First-principles data

| Crystal | Symmetry | Functional | Result |
|---|---|---|---|
| zinc-blende boron monophosphide | - | PBE | unit cell volume (Z = 4) 93.98 Å³ |
| NaLa2TaSO5 | Pc, No. 7 | MACE-MPA-0+D3(BJ) (machine-learned potential) | unit cell volume 324.6 Å³; number of formula units Z 2 |
| Nb8Rh23Pt | P4/mmm | r²SCAN | unit cell volume 463.7 Å³; number of formula units Z 1 |
| TiTaNbCo9 | P4mm, No. 99 | r²SCAN | unit cell volume (12 atoms) 137.9 Å³ |
| TaNbVN3 | P3m1, No. 156 | SevenNet-0 (machine-learned potential) | unit cell volume (Z = 1) 63.14 Å³ |
| FePtNi6 | Pmm2, No. 25 | PBEsol | unit cell volume 89.34 Å³; number of formula units Z 1 |
| InCo5S8 | C2/m, No. 12 | PBEsol | unit cell volume (28 atoms) 416.2 Å³; volume per atom 14.86 Å³ |
| molybdic anhydride-II | P2_1/m, No. 11 | LDA | unit cell volume 94.75 Å³; number of formula units Z 2; volume per atom 11.84 Å³ |
| La3Y2Al3O12 | Ia-3d, No. 230 | PBEsol | unit cell volume (Z = 8) 2155 Å³ |
| Co2B | I4/mcm | LDA | unit cell volume 98.01 Å³; number of atoms in the cell 12 |
| delta-Al3Ni2 | P-3m1 | r²SCAN | unit cell volume (5 atoms) 67.47 Å³ |
| Mg2ZrTiO6 | P2_1/c, No. 14 | r²SCAN | unit cell volume 212.7 Å³; number of atoms in the cell 20 |
| CaRhN | P4_2/mmc, No. 131 | AM05 | unit cell volume 94.56 Å³; number of atoms in the cell 6; volume per atom 15.76 Å³ |
| Zn3S2Se | P3m1, No. 156 | MACE-MPA-0 (machine-learned potential) | unit cell volume (12 atoms) 256.5 Å³ |
| La3MnN5 | I4/mcm, No. 140 | r²SCAN | unit cell volume 528.1 Å³; number of atoms in the cell 36 |
| RbKAgSb | Ama2, No. 40 | PBEsol | unit cell volume 558.2 Å³; number of formula units Z 4 |